First-principles data

HSE06 gives Fe8Co2GaSn (space group I4/mmm) (remark: doubtful: it relaxed to a cell whose proportions differ from the given one's by over 8%; another spin order may be lower) a total spin moment per formula unit of 27.77 μB.

optB88-vdW gives MnNiTe2 (space group R-3m) (remark: doubtful; another spin order may be lower) a net moment of 3.21 μB per formula unit.

PBE+U gives Li2CuCoO3 (space group P42/mnm) (remark: another spin order may be lower) a net moment of 2.00 μB/formula unit.

TM predicts that VCrMoMn$_3$ (space group I4/mmm) (remark: doubtful; another spin order may be lower) has a magnetic moment of 2.08 μB per formula unit.

r2SCAN gives AgMgF$_3$ (space group R$\bar{3}$) a magnetic moment of 0.00 μB per formula unit.

r2SCAN+rVV10 predicts that RuIr$_4$Co$_3$ (space group P4/mmm) has a magnetic moment of 7.45 μB/formula unit.

r2SCAN gives HoCoGe$_2$ (space group Cmcm) (remark: other calculations of this phase find no net moment) a net magnetic moment of 3.86 μB per formula unit.

r2SCAN+rVV10 predicts that TlAl$_2$O$_2$(AsO$_4$) (space group I$\bar{4}$) has a net magnetic moment of 0.00 μB/formula unit.